Simulation summary

With r2SCAN, we obtain for BaPd2Si in P63/mmc an optical dielectric constant (real part, 633 nm) of -3.1 and an imaginary part of the dielectric function at 633 nm of 8.8. Calculations on La2HfIr4Ge3 in P-4m2 with r2SCAN yield an optical dielectric constant (real part, 633 nm) of 8.4 and an imaginary part of the dielectric function at 633 nm of 14. Calculations on SrMg4Ge2 in P42/mnm with r2SCAN yield an optical dielectric constant (real part, 633 nm) of 5.6 and an imaginary part of the dielectric function at 633 nm of 26. With r2SCAN, we obtain for Ca2Au3 in Immm an optical dielectric constant (real part, 633 nm) of -11 and an imaginary part of the dielectric function at 633 nm of 12. With r2SCAN, we obtain for Ca2Rh5InSi2 in P4/mbm an optical dielectric constant (real part, 633 nm) of -3.7 and an imaginary part of the dielectric function at 633 nm of 20. Calculations on ordered Ta0.25Nb0.75Ir in Pmma with r2SCAN yield an optical dielectric constant (real part, 633 nm) of 4.5 and an imaginary part of the dielectric function at 633 nm of 23. With r2SCAN, we obtain for CaTi4Rh5 in P4/mmm an optical dielectric constant (real part, 633 nm) of 5.5 and an imaginary part of the dielectric function at 633 nm of 14. Calculations on Sc6AsS5 in C2/m with r2SCAN yield an optical dielectric constant (real part, 633 nm) of -2.8 and an imaginary part of the dielectric function at 633 nm of 2.2. Calculations on Y3ScZn4 in R-3m with r2SCAN yield an optical dielectric constant (real part, 633 nm) of 2.1 and an imaginary part of the dielectric function at 633 nm of 18. With r2SCAN, we obtain for Co8Ge in I4/mmm an optical dielectric constant (real part, 633 nm) of -13 and an imaginary part of the dielectric function at 633 nm of 24. Calculations on InZrS2 in P3m1 with r²SCAN+rVV10 yield an optical dielectric constant (real part, 633 nm) of 4.2 and an imaginary part of the dielectric function at 633 nm of 4.0. Calculations on Ba3Sn4Bi4 in Immm with r²SCAN+rVV10 yield an optical dielectric constant (real part, 633 nm) of 6.0 and an imaginary part of the dielectric function at 633 nm of 23. Calculations on Ca2PdIn6 in P-3m1 with r2SCAN yield an optical dielectric constant (real part, 633 nm) of -14 and an imaginary part of the dielectric function at 633 nm of 14. With r2SCAN, we obtain for Sc4RuIr2 in R-3m an optical dielectric constant (real part, 633 nm) of -1.1 and an imaginary part of the dielectric function at 633 nm of 13. With r2SCAN, we obtain for YMg2Al2 in I4/mmm an optical dielectric constant (real part, 633 nm) of -8.3 and an imaginary part of the dielectric function at 633 nm of 20. Calculations on ScRh6Si4 in P-6m2 with r2SCAN yield an optical dielectric constant (real part, 633 nm) of 1.9 and an imaginary part of the dielectric function at 633 nm of 20. Calculations on Ba4Ir3Ag in Pm with r2SCAN yield an optical dielectric constant (real part, 633 nm) of 5.7 and an imaginary part of the dielectric function at 633 nm of 15. Calculations on Sc5Mg2Pd2Pt in P4/mbm with r2SCAN yield an optical dielectric constant (real part, 633 nm) of -5.0 and an imaginary part of the dielectric function at 633 nm of 18. With r2SCAN, we obtain for ScTiCu in P4/nmm an optical dielectric constant (real part, 633 nm) of -4.7 and an imaginary part of the dielectric function at 633 nm of 21. Calculations on Ca2Pt4Ga3Sb in P-4m2 with r2SCAN yield an optical dielectric constant (real part, 633 nm) of -12 and an imaginary part of the dielectric function at 633 nm of 16. With r2SCAN, we obtain for Mg2CuAu4Sn in R-3m an optical dielectric constant (real part, 633 nm) of -18 and an imaginary part of the dielectric function at 633 nm of 23. Calculations on TbTl3 in Pm-3m with r2SCAN yield an optical dielectric constant (real part, 633 nm) of -19 and an imaginary part of the dielectric function at 633 nm of 20. Calculations on ZrFeCoP2 in I-4m2 with r2SCAN yield an optical dielectric constant (real part, 633 nm) of 1.1 and an imaginary part of the dielectric function at 633 nm of 15. Calculations on La3AuZn3 in Imm2 with r2SCAN yield an optical dielectric constant (real part, 633 nm) of -11 and an imaginary part of the dielectric function at 633 nm of 16.